Tl3OCl (P63/mmc, hexagonal) | r2SCAN+rVV10 | ΔE_hull: 34 meV atom⁻¹ | cohesive energy Ec: 3.10 eV/atom | crystallographic density Dx: 8.68 g/cc | E_form (SOC): -0.778 eV/atom
C8H12Cl6N6O2Sn (P-1, triclinic) | r2SCAN+rVV10 | ΔE_hull: 92 meV atom⁻¹ | cohesive energy Ec: 4.42 eV/atom | crystallographic density Dx: 2.18 g/cc | E_form (SOC): -0.551 eV/atom
Cd4Te3Se (P-43m, cubic) | r2SCAN+rVV10 | ΔE_hull: 11 meV atom⁻¹ | cohesive energy Ec: 2.50 eV/atom | crystallographic density Dx: 5.74 g/cc | E_form (SOC): -0.552 eV/atom
Ti3O5 (Cmc21, orthorhombic) | r2SCAN+U | ΔE_hull: 0.0 meV atom⁻¹ | crystallographic density Dx: 3.92 g/cc; vs lab value: Ti3O5 (C2/m): density = 4.21 g/cm³ (298 K)
In2AlMoO6 (R3) | r2SCAN+U | ΔE_hull: 61 meV atom⁻¹ | crystallographic density Dx: 6.57 g/cc
C12H9GdN2O8 (Cc, monoclinic) | r2SCAN+rVV10 | ΔE_hull: 171 meV atom⁻¹ | cohesive energy Ec: 5.47 eV/atom | crystallographic density Dx: 2.39 g/cc
C14H16N2O (P-1, triclinic) | r2SCAN+rVV10 | ΔE_hull: 152 meV atom⁻¹ | cohesive energy Ec: 4.89 eV/atom | crystallographic density Dx: 1.34 g/cc
Li2Sc2PaSe6 (C2/m, monoclinic) | DFT (r2SCAN) | ΔE_hull: 23 meV atom⁻¹ | cohesive energy Ec: 4.73 eV/atom | crystallographic density Dx: 5.10 g/cc | E_form (SOC): -1.754 eV/atom
Cs2HgFeBr6 (I4/mmm) | r2SCAN+U+rVV10 | ΔE_hull: 40 meV atom⁻¹ | crystallographic density Dx: 4.93 g/cc | E_form (SOC): -1.244 eV/atom
TlAcTe2 (R-3m, rhombohedral) | r2SCAN+rVV10 | ΔE_hull: 23 meV atom⁻¹ | cohesive energy Ec: 4.13 eV/atom | crystallographic density Dx: 7.18 g/cc | E_form (SOC): -1.287 eV/atom
CsRbYb2Bi2 (P4mm, tetragonal) | r2SCAN+rVV10 | ΔE_hull: 3 meV atom⁻¹ | cohesive energy Ec: 2.68 eV/atom | crystallographic density Dx: 6.40 g/cc | E_form (SOC): -0.779 eV/atom
RbAuH2F8 (C2/m) | r2SCAN+rVV10 | ΔE_hull: 38 meV atom⁻¹ | cohesive energy Ec: 3.05 eV/atom | crystallographic density Dx: 4.23 g/cc | E_form (SOC): -1.701 eV/atom
CdAsSe2Cl (C2/m) | r2SCAN+rVV10 | ΔE_hull: 51 meV atom⁻¹ | cohesive energy Ec: 2.81 eV/atom | crystallographic density Dx: 5.06 g/cc
Tl2ZnMnF6 (Fm-3m, cubic) | r2SCAN+U | ΔE_hull: 0.0 meV atom⁻¹ | crystallographic density Dx: 7.30 g/cc | E_form (SOC): -2.433 eV/atom
RbKHgO2 (I4mm) | DFT (r2SCAN) | ΔE_hull: 10 meV atom⁻¹ | cohesive energy Ec: 2.71 eV/atom | crystallographic density Dx: 5.18 g/cc | E_form (SOC): -1.181 eV/atom
Sr2ZnSnS5 (Cmc21, orthorhombic) | DFT (r2SCAN) | ΔE_hull: 44 meV atom⁻¹ | cohesive energy Ec: 4.02 eV/atom | crystallographic density Dx: 4.11 g/cc | E_form (SOC): -1.452 eV/atom